{"compound": "trigonal LaPtI", "space_group": "#164", "method": "r²SCAN+rVV10", "volume of the conventional unit cell (Z = 2) [Å³]": 194.3}
{"compound": "CsCl-type PdIn", "method": "PW91", "cell volume (Z = 1) [Å³]": 36.59, "volume per atom [Å³]": 18.30}
{"compound": "tetragonal K₂NiVF₆", "space_group": "#123", "method": "r²SCAN+U+rVV10", "cell volume V (Z = 1) [Å³]": 133.6}
{"compound": "tetragonal NbTiN", "space_group": "#129", "method": "r²SCAN+rVV10", "unit cell volume (6 atoms) [Å³]": 78.58}
{"compound": "Li2SnWO6", "space_group": "R3", "method": "vdW-DF-cx", "volume of the conventional unit cell (hexagonal axes, Z = 3) [Å³]": 321.0, "volume per atom [Å³]": 10.70}
{"compound": "monoclinic Na₂ScTiS₄", "space_group": "#10", "method": "optPBE-vdW", "cell volume V [Å³]": 156.1, "number of formula units Z": 1}
{"compound": "rhombohedral RaBa(CO₃)₂", "space_group": "#160", "method": "r2SCAN meta-GGA", "unit cell volume (hexagonal axes, 30 atoms) [Å³]": 469.8}
{"compound": "triclinic AgRu₂V₃O₁₂", "space_group": "#2", "method": "r²SCAN+U", "volume of the unit cell (36 atoms) [Å³]": 477.7}
{"compound": "monoclinic ScNbAl₂Sb₂", "space_group": "#6", "method": "MACE-MPA-0 (machine-learned potential)", "unit cell volume (6 atoms) [Å³]": 120.2}
{"compound": "orthorhombic AsNbO₄", "space_group": "#63", "method": "CHGNet 0.3.0 (machine-learned potential)", "volume of the conventional unit cell (Z = 4) [Å³]": 325.7}
{"compound": "BaZrO3", "space_group": "I4/mcm", "method": "MACE-MPA-0 (machine-learned potential)", "unit cell volume (20 atoms) [Å³]": 308.2}
{"compound": "tetragonal CrSn₂", "space_group": "#139", "method": "vdW-DF3-opt1", "unit cell volume (6 atoms) [Å³]": 110.8, "volume per atom [Å³]": 18.47}
{"compound": "orthorhombic Ti₅Pd", "space_group": "#65", "method": "HSE06 hybrid DFT", "volume of the unit cell [Å³]": 197.2, "number of atoms in the cell": 12}
{"compound": "triclinic Zr₂SnSiO₈", "space_group": "#2", "method": "rigid-ion Morse (force field)", "volume of the conventional unit cell [Å³]": 136.8, "number of formula units Z": 1}
{"compound": "TaZrC", "space_group": "P3m1", "method": "DFT (PBE)", "cell volume [Å³]": 46.07, "number of atoms in the cell": 3}
{"compound": "tetragonal CaMgZn₂Al", "space_group": "#119", "method": "rVV10", "volume of the unit cell [Å³]": 210.7, "number of atoms in the cell": 10, "volume per atom [Å³]": 21.07}